Calculated properties

Calculations on Ga6Al2P4Sb3As (space group Cm, No. 8) with hybrid DFT (HSE06) yield a cell volume V (32 atoms) of 757.7 Å³ and a volume per atom of 23.68 Å³.